## Ga3Al3As4Sb2 (Cm)
PET-OMat-S (machine-learned potential) results
bulk elastic modulus: 55 GPa

## Sc$_{4}$Ge$_{2}$N (I4/mmm)
DFT-r2SCAN results
bulk elastic modulus: 105 GPa

## V-W-Ru compound V$_{5}$WRu$_{4}$ (P4/mmm)
DFT-PBEsol results
bulk elastic modulus: 273 GPa

## hafnium zirconium bromide HfZr$_{3}$Br$_{8}$ (R3m)
rVV10 results
bulk elastic modulus: 37 GPa